First-principles data

| Formula | Symmetry | System | Theory | Remark | Result |
|---|---|---|---|---|---|
| Tl₂CeS₃ | C2/m | - | r²SCAN+SOC | - | valence-band spin splitting 0.00 meV; valence-band spin-splitting constant 0.00 eV Å; spin splitting of the conduction band 0.00 meV; SOC-induced spin-splitting parameter α (conduction band) 0.00 eV Å |
| Ta₂WRu | Fm-3m | - | DFT (r2SCAN) | - | real dielectric function ε1(633 nm) 15; imaginary dielectric function ε2(633 nm) 56 |
| Ca₇TiN₆ | Ibam | - | hybrid DFT (HSE06) | - | calculated energy gap 2.19 eV |
| Zr₁₀Bi₃Sb₃ | P-62m | - | DFT (r2SCAN) | - | 5s-projected electron count per Sb site in the occupied bands 1.5; DOS-weighted average of E − EF over occupied Sb 5s states -10.45 eV; 5p-projected electron count per Sb site in the occupied bands 3.6; DOS-weighted average of E − EF over occupied Sb 5p states -3.90 eV |
| RbAgMnCl₆ | C2 | - | r²SCAN+U+rVV10 | - | formation enthalpy -1.21 eV/atom |
| Co₂FeO₄ | Imma | at 600 K | r²SCAN+U | - | median mean free path of heat-carrying phonons 73 nm; median vg of heat-carrying phonons 3.7 km s⁻¹; median relaxation time τ of the heat carriers 16 ps |
| MoPt₂ | I4/mmm | - | AM05 | - | calculated energy gap 0.00 eV |
| ZnZrN₂ | I4₁/amd | - | hybrid DFT (HSE06) | - | calculated energy gap 1.79 eV |
| C₁₈H₁₉NO | P-1 | - | r²SCAN+rVV10 | - | E_above_hull 177 meV atom⁻¹; cohesive energy per atom 4.95 eV/atom; mass density 1.23 g/cc |
| Rb2U2ZrS6 | C2/m | - | r²SCAN+rVV10 | - | calculated band-gap energy (incl. SOC) 0.00 eV |
| CsAuO2 | C2/m | - | hybrid DFT (HSE06) | - | absorption edge at α = 10 μm⁻¹ 4.278 eV; reflectance at 589 nm 11.64 %; RI at 589 nm 2.036; extinction coefficient at 589 nm 0.000; RI at 193 nm 1.766 |
| Ti₂Ru₃As₂ | R3m | - | r²SCAN+SOC | The undoped crystal's own electrons and holes change the coefficient by 10 μV/K or more up to 10¹⁸ per cm³ at 600 K and up to 10¹⁹ at 900 K, and the second set's often at heavier doping and lower temperature too. Those values hang on the gap, and on giving electrons and holes the same relaxation time. r2SCAN usually makes a gap too narrow. HSE06 gives these bands a gap of 0.86 eV | undoped thermopower at 300 K with ∇T along a 376 μV K⁻¹; undoped thermopower at 600 K with ∇T along a 220 μV K⁻¹; undoped thermopower at 900 K with ∇T along a 214 μV K⁻¹; Sc (undoped, 300 K) -333 μV K⁻¹; Sc (undoped, 600 K) -130 μV K⁻¹; Sc (undoped, 900 K) -14 μV K⁻¹ |
| CdZn5S4Te2 | P3m1 | - | DFT (PBEsol) | - | softest optical mode frequency at q = 0 (negative if unstable) 29.11 cm^-1 |
| Si₅C | Imm2 | - | DFT (PBEsol) | - | electronic DOS in a window of about ±0.2 eV centered on the Fermi energy 0.081 states/eV per atom; orientationally averaged unscreened plasma frequency 1.709 eV; ρ × λ (directional average) 80.95 10⁻¹⁶ Ω m² |
| Nb₂AlC(0001) [P6₃/mmc]/ZnSnF₆(01-12) [R-3] | - | - | r²SCAN+rVV10 | this method failed a lab check: work of separation | work of separation 3.11 J/m² |
| ZrPtGe | F-43m | - | DFT (r2SCAN) | - | average LO phonon energy 26 meV |